Crystal, Symmetry, Theory, "C_V,m at 50 K [J/(mol K)]", "C_V,m at 100 K [J/(mol K)]", "C_V,m at 200 K [J/(mol K)]", "C_V,m at 298 K [J/(mol K)]", "C_V,m at 600 K [J/(mol K)]", "C_V,m at 1000 K [J/(mol K)]"
AgNb₂F₁₂ (silver niobium fluoride), No. 2, r2SCAN+rVV10, 88, 174, 264, 308, 352, 366
TlDyS₂ (thallium dysprosium sulfide), No. 166, r2SCAN+rVV10, 40.4, 68.0, 88.8, 94.4, 98.4, 99.2
As1 Ca1 Mg1 P1 Sr1, No. 36, r2SCAN+rVV10, 31.5, 74.0, 106.5, 116.0, 122.5, 124.0
MgPtSi (magnesium platinum silicide), No. 62, r²SCAN, 19.5, 40.5, 60.9, 67.8, 72.9, 74.1
sodium strontium orthoborate (NaSrBO3), No. 14, r²SCAN, 19.2, 54.6, 89.4, 106.8, 131.4, 142.2
Sr2LaSbO6, P21/c, r²SCAN, 45, 103, 173, 205, 236, 244
As4 Ga4 Hg1 Se1, No. 160, r2SCAN+rVV10, 80, 156, 217, 234, 245, 248
F5 O1 V2, No. 1, r2SCAN+U, 21.6, 67.2, 130.4, 160.0, 187.2, 195.2